DFT results

* tetragonal ZrNi2Al5 (I4/mmm, #139): r²SCAN density 4.93 g/cm³, energy above competing phases 3 meV/atom, cohesive energy 4.74 eV/atom, states at Fermi level 0.29 per eV per atom
* cubic CsNiO2 (Fd-3m, #227): r2SCAN+U density 5.06 g/cm³, energy above competing phases 102 meV/atom